First-principles data

AM05 run on orthorhombic LaCu2ZnHg (F222, no. 22) (remark: doubtful: it includes the strain energy of another functional's geometry) finished: alloy formation enthalpy from the I4/mmm parent compounds LaCu2Zn2 and LaCu2Hg2 = 4.671 meV per atom
r²SCAN+U run on tetragonal LiFeGaF6 (P42nm, no. 102) finished: distance between the nearest gallium and fluorine atoms = 1.88 Å, distance between the nearest lithium and fluorine atoms = 2.00 Å, distance between the nearest iron and fluorine atoms = 2.02 Å
DFT-r2SCAN run on Cu2ZnSn0.5Ge0.5S4 (I-4, no. 82), random substitutional alloy finished: mixing enthalpy ΔH_mix = 2.4 meV per atom, interaction parameter Ω = 0.076 eV per shared site, mass density = 4.51 g/cc, (V − V_Vegard)/V_Vegard = 0.0 %
DFT-r2SCAN run on monoclinic CaMg5Se6 (C2/m, no. 12) finished: directional harmonic mean hole mass ⟨1/m_h*⟩⁻¹ = 0.415 m_0
DFT-HSE06 run on Li3CmSb2 (P-3m1) finished: calculated E_g (one spin channel) = 1.02 eV
DFT-r2SCAN run on TiV4Cr (P4/mmm) finished: Weiss temperature θ_W = -867 K
DFT-r2SCAN run on tetragonal LaY3Co8P8 (P4/mmm, no. 123) finished: La 5d PDOS at E_F (states/eV/La atom) = 0.42, La 4f PDOS at E_F (states/eV/La atom) = 0.11, Y 4d PDOS at E_F (states/eV/Y atom) = 0.31, Co 3d PDOS at E_F (states/eV/Co atom) = 0.46, P 3p PDOS at E_F (states/eV/P atom) = 0.17
DFT-HSE06 run on rhombohedral Al3SbO7 (R3m, no. 160) finished: volume = 11.3 Å^3/atom
learned potential, on a structure that it relaxed and DFT didn't run on Y2Ge5 (Pmmn), (013) surface, slab: large finished: oxygen adsorption energy predicted by a machine-learning interatomic potential on a structure optimised by the potential rather than by DFT = -1.31 eV
RPBE run on tetragonal Sc5GaS4 (I4/m, no. 87) (remark: −0.84 eV on another face) finished: nitrogen adsorption energy calculated with the RPBE functional = -0.09 eV
DFT-r2SCAN run on orthorhombic Zr2PdPt3Si4 (C222, no. 21) finished: mean bond length at the Pd site for 4-fold coordination = 2.421 Å
r²SCAN with HSE06 band edges run on roterbärite (BiCuPdSe3), Pb_Bi finished: unpaired electron number in the q = 0 state = 1, unpaired electron number in the q = -1 state = 0.00
DFT-r2SCAN run on SrNiCu (P-6m2) finished: per-atom electron population of the occupied Ni(3d) states = 9.1, E_F-referenced center of mass of the occupied Ni 3d partial DOS = -1.21 eV, per-atom electron population of the occupied Cu(3d) states = 9.8, E_F-referenced center of mass of the occupied Cu 3d partial DOS = -3.04 eV
DFT-r2SCAN run on orthorhombic Mn2PtN (Pmmn, no. 59) finished: calculated energy gap including spin-orbit interaction = 0.00 eV
r²SCAN with HSE06 band edges run on monoclinic ScAl3N4 (Cm, no. 8), Sc_Al, site 2a at 0.75 0 0.42, in the growth that favours it most finished: formation energy at the VBM for charge state -1 = 5.60 eV, formation energy at the VBM for charge state -2 = 11.22 eV
DFT-r2SCAN run on monoclinic Y6CN2 (C2/m, no. 12), (131) surface plane finished: work function = 2.52 eV